Computed values

| Formula | Space group | System | lab value | Theory | Remark | Result |
|---|---|---|---|---|---|---|
| ZrTi2Pt9 | P-3m1 | - | - | vdW-DF2 | - | density of states within about 0.4 eV of the Fermi energy 0.661 states/eV per atom |
| R-3m PtCoO2(01-12) on Pm-3m BaMoO3(110) | - | - | - | r2SCAN+rVV10 | - | work of separation W_sep 1.23 J/m²; minimum atom–atom distance between film and substrate 1.82 Å; contact potential difference V_CPD 1.68 eV |
| Sc6AgZn5 | #65 | - | - | r²SCAN | - | average Sc Bader charge 1.47 e; average Ag Bader charge -1.67 e; average Zn Bader charge -1.43 e |
| BiSe2 (bismuth diselenide) | #12 | calculated at 300 K | - | r2SCAN+rVV10 | - | frequency ω at which the normalized cumulative κ_L reaches 50% 26 cm⁻¹; frequency ω at which the normalized cumulative κ_L reaches 90% 75 cm⁻¹ |
| SrLa2Pt2 | #127 | - | - | r²SCAN | - | principal EFG component V_zz at the Sr site 5.17 ×10²¹ V/m²; Sr quadrupolar asymmetry parameter η_Q 0.00; magnitude of the Sr quadrupole coupling constant 38.1 MHz; highest zero-field quadrupole resonance frequency of the Sr nuclei 6.35 MHz; principal EFG component V_zz at the La site 8.87 ×10²¹ V/m²; La quadrupolar asymmetry parameter η_Q 0.31 |
| pyroxene-type BiGaO3 | - | - | - | G0W0 with spin-orbit coupling | - | calculated VBM–CBM gap 3.3 eV |
| CaFeCoSi2 | #119 | - | - | r²SCAN | - | largest magnetic moment from the spin density integrated over an atomic sphere 1.55 μ_B |
| TiPd2Pt9 | #123 | - | - | r²SCAN | - | density of electronic states at ε_F 1.13 per eV per atom |
| Mg2NiAl3 | #194 | - | - | r²SCAN | - | average Bader volume per Mg atom 6.3 Å3; average Bader volume per Ni atom 29.0 Å3; average Bader volume per Al atom 18.5 Å3 |
| TaVSi(001) | #62 | film thickness 7.8 Å | - | HSE | - | density of states within about 0.2 eV of the Fermi energy 0.427 states/eV per atom |
| LaCuFeO4(O2) | #1 | - | - | r2SCAN+U and HSE06 | - | total (electronic + ionic) dielectric constant 11 |
| La5O4(TeO3)2Br3 | #12 | - | - | r²SCAN | - | principal EFG component V_zz at the Te site -48.0 ×10²¹ V/m²; Te quadrupolar asymmetry parameter η_Q 0.15 |
| La2BiCuS5(001) | #62 | outermost layer Cu, subsurface S | - | r²SCAN | - | surface relaxation Δz of the outer Cu atoms (relative to the slab center, outward positive) -0.70 Å |
| OsSi2 (osmium disilicide) | #64 | - | formation enthalpy -114.7 kJ/mol, or -0.3963 eV/atom | TM | doubtful: it includes the strain energy of another functional's geometry | formation energy from the elements -0.5 eV per atom |
| Ni3S | #63 | (001) in-plane biaxial strain of +1.5% | - | r2SCAN+rVV10 | - | volume per atom 11 Å³/atom |
| RuSbP | #14 | - | - | r²SCAN | - | average Bader volume per Ru atom 16.6 Å3; average Bader volume per Sb atom 22.2 Å3; average Bader volume per P atom 17.2 Å3 |
| Ba4Re6O19 | #197 | - | - | r²SCAN | - | interband contribution to ε_2 at 3 eV 1.0; interband contribution to ε_2 at 5 eV 2.2 |
| Ba3Pd2 | #148 | - | - | r²SCAN | - | formation energy from the elements -0.5 eV per atom |
| GaAl7P2As6 | Pm | - | - | OFR2 | doubtful: it includes the strain energy of another functional's geometry | formation energy from the elements -0.5 eV per atom |
| Heusler Co2FeSn | #225 | - | - | r²SCAN | - | formation energy from the elements -0.1 eV per atom |
| CoRhMnAl | #225 | disordered solid solution | - | r²SCAN | - | mixing energy 17.1 meV/atom; solid-solution interaction parameter W 0.137 eV per shared site; net magnetic spin moment μ_spin 1.10 μ_B/atom; ρ 8.04 g/cc; relative excess volume V^E/V_Vegard 1.3 % |
| ZrSn2F8 | #12 | - | - | r2SCAN+rVV10 | elastically unstable | ρ 4.34 g/cc |
| TlCrF4 | #15 | - | - | r2SCAN+U | without LO-TO splitting | ω_max(Γ) 618 cm⁻¹ |
| La4AuGeN | #63 | - | - | r²SCAN | - | reflectivity at 450 nm 43 %; reflectivity at 550 nm 43 %; reflectivity at 633 nm 47 %; reflectivity at 650 nm 48 % |
| AgZn2Al6 | #15 | - | - | r²SCAN | - | formation energy from the elements 0.1 eV per atom |
| Tl2IrI2Br4 | C2/m | - | - | HSE | - | calculated minimum direct energy gap 0.89 eV |
| cubic yttrium(III) oxide | #206 | As incorporated on the O sublattice (AsO) | - | r2SCAN with HSE06 band edges | further charges may be stable | FWHM at 300 K of the luminescence from hole capture by a centre of charge -1 0.61 eV |
| Li4Sn3V5O16 | #1 | - | - | r²SCAN | - | net spin moment 0.0 μ_B/atom |
| RePt3 | P63/mmc | - | - | optB88-vdW | doubtful: it includes the strain energy of another functional's geometry | formation energy from the elements 0.1 eV per atom |
| Y4Hf3O12(112) | #2 | outermost layer O, subsurface O and 4 O | - | r²SCAN | - | E_surf 1.0 J/m² |
| CuSb2F12 (copper(II) hexafluoroantimonate) | #2 | - | - | r2SCAN+rVV10 | - | abs(m_spin) on Cu (SOC) 0.80 μ_B |
| ordered Hg0.5Zn0.5SnSb2 | #82 | - | - | r2SCAN+rVV10 | - | volume per atom 33 Å³/atom |